Calculated properties

| crystal | symmetry | method | bulk modulus K [GPa] |
|---|---|---|---|
| ZrPdCu | I4mm | DFT-r2SCAN | 153 |
| PdGeS | Pca21 | DFT-r2SCAN | 118 |
| ScP5 | P2_1/m | DFT-r2SCAN | 73 |
| ScAuO2 | R-3m | DFT-r2SCAN | 149 |
| Ti5FeSb2 | I4/mcm | DFT-r2SCAN | 123 |
| Ag2ZnMnO4 | P2/c | r2SCAN+U | 145 |
| Mo4ZnGeC2 | P-6m2 | DFT-PBEsol | 213 |
| Ti3NiRh2 | P4/mmm | DFT-r2SCAN | 195 |
| AgAlGeTe4 | I-4 | r2SCAN+rVV10 | 34 |
| Ca3NF3 | Pm-3m | DFT-r2SCAN | 82 |
| Mg3PtAg | Cmcm | DFT-r2SCAN | 70 |
| Ba2Mg2Al15 | R-3m | DFT-r2SCAN | 61 |
| La2Pd3Al2 | Cmcm | DFT-r2SCAN | 89 |
| RhGe4 | P3121 | DFT-r2SCAN | 109 |
| SrMgPtGa2 | Imm2 | DFT-r2SCAN | 66 |
| Rb2MgZnF6 | Fm-3m | PET-MAD-S 1.6 (machine-learned potential) | 76 |
| ordered LaTe0.75S0.25 | R-3m | r2SCAN+rVV10 | 65 |
| AuScS2 | R-3m | DFT-r2SCAN | 71 |
| ordered Hf0.25Zr0.75P | Pm-3m | PET-OMAD-S (machine-learned potential) | 143 |
| Ba2CaAu2 | P4/mbm | DFT-r2SCAN | 30 |
| Y4GeAsSe2 | P2/m | PET-OMat-S (machine-learned potential) | 70 |
| YSc2AgC | P4/mmm | DFT-r2SCAN | 93 |
| CaFe2O4-type NaRh2O4 | - | DFT-r2SCAN | 176 |
| TiRhPtAl | I-4m2 | DFT-r2SCAN | 215 |